DFT results

stannite-type copper cadmium tin selenide was studied in DFT-LDA, where its volume of the conventional unit cell equals 371.4 Å³, its number of atoms in the cell equals 16 and its volume per atom equals 23.21 Å³.

Within r2SCAN+D3(BJ), H4SnP2F2 [C2/m] is found to have a unit cell volume (18 atoms) of 256.8 Å³.

Within rVV10, GeSSe [P-3m1] is found to have a cell volume V (Z = 2) of 132.4 Å³.

Within AM05, Rh2MgSi [Fm-3m] is found to have a unit cell volume of 210.9 Å³, a number of formula units Z of 4 and a volume per atom of 13.18 Å³.

Cu2BaS2 [P-3m1] was studied in r2SCAN+rVV10, where its unit cell volume (5 atoms) equals 98.80 Å³ and its volume per atom equals 19.76 Å³.

wurtzite AlP [P63mc] was studied in BLYP, where its volume of the conventional unit cell equals 86.14 Å³, its number of formula units Z equals 2 and its volume per atom equals 21.54 Å³.

SiGe [P-4m2] was studied in GFN1-xTB (tight binding), where its unit-cell volume (8 atoms) equals 184.9 Å³.

ZrHf3Se7Te [P3m1] was studied in r2SCAN+rVV10, where its conventional cell volume equals 311.7 Å³ and its number of atoms in the cell equals 12.

Within DFT-LDA, SrO (strontium oxide) [P4/nmm] is found to have a unit cell volume of 62.15 Å³ and a number of formula units Z of 2.

CsRbK2Cl4 [P2/m] was studied in WC, where its volume of the unit cell equals 275.0 Å³ and its number of atoms in the cell equals 8.

Within revPBE, InAs (indium arsenide) [Pa-3] is found to have a cell volume V of 449.0 Å³ and a number of atoms in the cell of 16.

Within DFT-LDA, Ba3As2 (barium arsenide) [P-3m1] is found to have a unit-cell volume of 178.0 Å³ and a number of formula units Z of 1.